Within r2SCAN+rVV10, orthorhombic HgNdCsTe3 (#63) is found to have an enthalpy of formation of -1.21 eV/atom.

Within r²SCAN, trigonal Na2GeTeO6 (#163) is found to have an O c-axis RMS displacement at 298 K of 0.085 Å and a u_rms of O perpendicular to c at 298 K of 0.079 Å.

orthorhombic Ge2N2O (#44) (+1% equibiaxial strain in (100)) was studied in GGA-PBEsol, where its average electron effective mass equals 0.33 m_e.

Within DD-r2SCANH, hexagonal ZrS2 (zirconium disulphide) (#186) (+3.6% strain along the [0001] axis, no transverse cell relaxation) is found to have a calculated lowest direct bandgap of 2.682 eV.

The (110) facet of orthorhombic ZrSe3 (zirconium triselenide) (#63) (top layer Se, then Zr) was studied in r2SCAN+rVV10, where its average surface stress (f_xx + f_yy)/2 (positive in tension) equals 0.3 N/m.

tetragonal BeHgTe2 (#122) was studied in HSE06 + SOC, where its undoped electrical conductivity over relaxation time at 900 K equals 0.00035 ×10¹⁸ per Ω m s.

Tutton salt Rb2Mn(SO4)2·6H2O was studied in r2SCAN+U, where its bulk modulus B equals 25 GPa.

Within HSE, monoclinic V4CTe5 (#12) is found to have a calculated band-gap energy of 0.00 eV.